According to r²SCAN, TiTa$_{6}$W$_{5}$ [Immm] has a cell volume (24 atoms) of 404.6 Å³.
At the GGA-PBE level, rock-salt ScP [Fm$\bar{3}$m] shows a cell volume V (8 atoms) of 150.2 Å³ and a volume per atom of 18.77 Å³.
At the MACE-MPA-0 (machine-learned potential) level, LaRuGe$_{3}$ [I4mm] shows a cell volume (10 atoms) of 204.2 Å³.
According to r²SCAN, ilmenite-type ZnSiO$_{3}$ has a cell volume V (hexagonal axes) of 268.8 Å³ and a number of formula units Z of 6.
According to GGA-PBEsol, Ba2Cu2AsSb [Pmma] has a unit cell volume of 314.3 Å³ and a number of formula units Z of 2.
At the r2SCAN+U level, RbCr2F6 [F222] shows a cell volume (72 atoms) of 1266 Å³.
According to MACE-MPA-0+D3(BJ) (machine-learned potential), Sn$_{4}$S$_{5}$Se$_{3}$ [P3m1] has a cell volume V of 282.2 Å³ and a number of formula units Z of 1.
At the r2SCAN+rVV10 level, NaBi2VO6 [Cc] shows a unit-cell volume of 596.8 Å³ and a number of atoms in the cell of 40.
At the B3LYP level, Pb$_{2}$NbO$_{2}$(SeO$_{3}$)$_{2}$Cl [P2$_{1}$] (remark: it relaxed far from the starting structure) shows a cell volume V (28 atoms) of 507.9 Å³ and a volume per atom of 18.14 Å³.
According to PET-OMat-S (machine-learned potential), Co$_{2}$CTe [Pmn2$_{1}$] has a unit cell volume of 107.9 Å³, a number of atoms in the cell of 8 and a volume per atom of 13.49 Å³.
According to r²SCAN, Na$_{2}$PdSe$_{2}$ [Cmc2$_{1}$] has a volume of the conventional unit cell (Z = 4) of 449.6 Å³.
At the BLYP level, Sr2SnSe5 [P21212] shows a volume of the conventional unit cell (64 atoms) of 1935 Å³.